## SrMgGe3 (space group Cmcm), (001) slab, 8.1 Å film
DFT (r2SCAN) results
surface energy: 0.74 J/m2

## BiSiTe3 (space group R-3), fluorine-for-tellurium substitution
hybrid DFT (HSE06) results
remark: further charges may be stable
transition level above valence band (+1/0): 0.86 eV
transition level below conduction band (+1/0): 0.38 eV